DFT results

1. LuFe<sub>4</sub>B [P6/mmm]: r²SCAN interband ε2 (3 eV) 14, interband ε2 (5 eV) 7.0
2. BaZnAlGe<sub>2</sub> [I-4m2]: r²SCAN interband ε2 (3 eV) 24, interband ε2 (5 eV) 8.3
3. Ca<sub>2</sub>PtCu [P2<sub>1</sub>/m]: r²SCAN interband ε2 (0.5 eV) 28, interband ε2 (0.75 eV) 21, interband ε2 (1 eV) 21, interband ε2 (1.25 eV) 20, interband ε2 (1.5 eV) 18, interband ε2 (2 eV) 14
4. ScMgZn<sub>17</sub> [R3m]: r²SCAN interband ε2 (3 eV) 17, interband ε2 (5 eV) 3.5